Computed values

PBE+SOC run on diamond (C) finished: volume of the unit cell = 46.32 Å³, number of atoms in the cell = 8
GFN1-xTB (tight binding) run on Sn7Si (space group I-42m) (remark: doubtful: this method may have relaxed the cell to another structure than the given one) finished: volume of the conventional unit cell (16 atoms) = 337.5 Å³, volume per atom = 21.09 Å³
r²SCAN+D4 run on cubic AsF3 (space group P213) finished: cell volume V = 296.0 Å³, number of formula units Z = 4
PET-MAD-S 1.6 (machine-learned potential) run on orthorhombic Hf3ZrN2 (space group Amm2) finished: conventional cell volume = 185.8 Å³, number of atoms in the cell = 12
DFT-r2SCAN run on orthorhombic Hf2N2Se (space group Immm) finished: unit cell volume = 174.8 Å³, number of formula units Z = 2
DFT-PBEsol run on orthorhombic ZrPdAl (space group Imma) finished: cell volume = 200.6 Å³, number of atoms in the cell = 12, volume per atom = 16.71 Å³
DFT-PBEsol run on orthorhombic Ga5NP4 (space group Imm2) finished: unit-cell volume = 361.3 Å³, number of formula units Z = 2
DFT-r2SCAN run on monoclinic MgCd2ZnS3O (space group Pm) finished: unit cell volume (Z = 1) = 163.9 Å³, volume per atom = 20.49 Å³
DFT-PBEsol run on tetragonal MgZn2WP4 (space group I-42m) finished: volume of the conventional unit cell = 336.2 Å³, number of formula units Z = 2
r²SCAN+rVV10 run on trigonal CSi3 (space group P3m1) finished: unit cell volume = 176.0 Å³, number of atoms in the cell = 12, volume per atom = 14.67 Å³
DFT-r2SCAN run on zincblende GaN finished: conventional cell volume (Z = 4) = 90.99 Å³, volume per atom = 11.37 Å³
DFT-PBE run on orthorhombic SiGe3 (space group Imm2) finished: conventional cell volume = 367.3 Å³, number of atoms in the cell = 16
DFT-HSE06 run on hexagonal Ba3MoN3 (space group P63/m) finished: unit cell volume = 344.0 Å³, number of atoms in the cell = 14
DFT-r2SCAN run on FePt2 (space group P63/mmc) finished: unit cell volume = 87.78 Å³, number of formula units Z = 2, volume per atom = 14.63 Å³
DFT (LDA) run on stishovite (SiO2) finished: conventional cell volume (6 atoms) = 46.62 Å³
DFT-r2SCAN run on hexagonal Nb2Co3Ir3 (space group P-6m2) finished: unit-cell volume (8 atoms) = 110.6 Å³